Computed values

compound & symmetry & case & functional & remark & result \\
\hline
La2Se3 & C2/c, no. 15 & - & PBEsol & without LO-TO splitting & ω_max(Γ) 184 cm⁻¹ \\
ZrSnSe4 & Cmc2_1, no. 36 & - & PET-MAD-S 1.6+D3(BJ) (machine-learned potential) & - & incompressibility 24 GPa \\
Ba3ZrTi2O9 & P-3m1, no. 164 & neutral Zr_Ba (site 2 of 2), 30-atom cell, from the pure elements & PBEsol & doubtful: the cell's symmetry or starting geometry may have kept it from a lower structure & ΔEf 4.19 eV \\
ZrTiAl & Cmcm, no. 63 & - & r2SCAN & - & magnetic moment per atom 0.00 Bohr magnetons per atom \\
LaPdGa2Si & Imm2, no. 44 & - & HSE06 & - & lowest optical-branch frequency at the BZ center (negative for an imaginary mode) 53.56 cm⁻¹ \\
TaNi2Se6 & C2/m, no. 12 & - & r2SCAN+rVV10 & - & magnitude of CQ(Ta) 970 MHz; highest NQR transition frequency for Ta 196 MHz \\
(H3O)FeMo2O8·2H2O & P1, no. 1 & - & r2SCAN+U+rVV10 & - & energy above the ground-state hull 36 meV atom⁻¹; D_calc 3.30 g cm⁻³ \\
Ba2PdZn4Ge3 & P-4m2 & - & r2SCAN & - & ε2^inter(3 eV) 17; ε2^inter(5 eV) 7.1 \\
Ag3CuCl8 & C2/m, no. 12 & - & r2SCAN+U+rVV10 & - & heat of formation -0.56 eV atom⁻¹ \\
Zr3VRu4 & Im-3m & - & SevenNet-0 (machine-learned potential) & - & incompressibility 199 GPa \\
Zn4GaSn & F-43m, no. 216 & Mössbauer signal from 119Sn nuclei & r2SCAN & - & isomer shift at Sn nuclei (CaSnO3 or SnO2 standard) 2.81 mm/s; quadrupole splitting (QS) at the Sn site 0.00 mm/s \\
Ca3Y3AgS8 & R-3m, no. 166 & - & r2SCAN & - & CBM effective mass 0.51 m₀ \\